{"formula": "indium gallium nitride InGa7N8", "sg": "Cm", "case": "gallium vacancy, lattice site 2a (0.09 0 0.67), host decomposition products as atomic reservoirs", "xc": "r2SCAN with HSE06 band edges", "remark": "further charges may be stable", "formation energy with Fermi level at valence band top (charge -3) [eV]": 11.43}
{"formula": "magnesium cadmium zinc sulfide MgCdZn5S7", "sg": "R3m", "xc": "HSE06", "calculated smallest direct gap [eV]": 2.904}
{"formula": "Fr2VOF4·H2O", "sg": "C2/c", "xc": "r2SCAN+U", "electron density of states mass [m_e]": 5.5, "effective density of conduction states at 300 K [per cm³]": 3.2e+20, "distance to the next conduction band of its spin [eV]": 0.01, "distance to the conduction bottom of the other spin [eV]": 0.76, "hole density of states mass [m_e]": 23, "effective density of valence states at 300 K [per cm³]": 2.8e+21}
{"formula": "zinc tin antimonide Zn2SnSb3", "sg": "Cc", "xc": "HSE06", "calculated band gap with spin-orbit coupling [eV]": 0.00}
{"formula": "RbAgHfTeSeS", "sg": "P21/m", "xc": "r2SCAN+rVV10", "absorption of a small sphere in water (400 to 700 nm) [μm²/μm³]": 6.1, "absorption of a small sphere in water (700 to 1350 nm) [μm²/μm³]": 0.68}
{"formula": "SiP6SeCl2", "sg": "P2_1/c", "xc": "r2SCAN+rVV10", "magnetic moment [μB/atom]": 0.00}
{"formula": "manganese(III) orthophosphate", "sg": "C2/c", "case": "T/K = 600", "xc": "r2SCAN+U", "frequency below which heat is carried (50%) [cm-1]": 84, "frequency below which heat is carried (90%) [cm-1]": 313}
{"formula": "Ag3TaSe3S", "sg": "R3m", "xc": "r2SCAN and r2SCAN+rVV10", "remark": "signs depend on the cell's orientation", "Pockels coefficient (r22) [pm/V]": -0.45, "Pockels coefficient (r33) [pm/V]": 0.37, "Pockels coefficient (r13) [pm/V]": 0.16, "Pockels coefficient (r51) [pm/V]": -0.04}
{"formula": "Cs2AgCuBr4Cl2", "sg": "I4/mmm", "xc": "r2SCAN+U+rVV10", "wavelength (dip in reflectance) [nm]": 400, "reflectance (dip in reflectance) [%]": 3}
{"formula": "gadolinium rhenium boride Gd2Re3B6", "sg": "C2/c", "xc": "r2SCAN", "log moment slope with log volume": 0.04, "hydrostatic bulk modulus [GPa]": 230}
{"formula": "YPdAsP", "sg": "P4/nmm", "xc": "PBEsol+SOC", "density of states within about 0.4 eV of the Fermi level [states/eV per atom]": 0.662}
{"formula": "FeI3", "sg": "P63/mcm", "case": "on the lattice of RuI3", "xc": "PBEsol+SOC", "largest spin moment on one atom [μB]": 3.317, "largest orbital moment on one atom, in size [μB]": 0.181}